First-principles data

With r²SCAN, we obtain for BaY2In2 [P4/mbm] an E_f of -0.47 eV/atom.

With r²SCAN, we obtain for a (100) slab of RhLaSi [P213] (Si termination above La) a vacuum work function of 3.41 eV.

Calculations on GaAl4P5 [Imm2] with r2SCAN shifted to the HSE06 gap yield a static refractive index n(0) of 2.75, an electronic part of the relative permittivity (ε_el) of 7.56, a 589 nm refractive index of 2.94, a long-wavelength birefringence of 0.002, a birefringence Δn at 589 nm of 0.004 and an optical absorption edge at 1 μm⁻¹ (direct transitions only) of 3.48 eV.

Calculations on AgYSe2 [P-421m] with rev-vdW-DF2 (remark: doubtful: it includes the strain energy of another functional's geometry) yield an E_f of -1.25 eV/atom.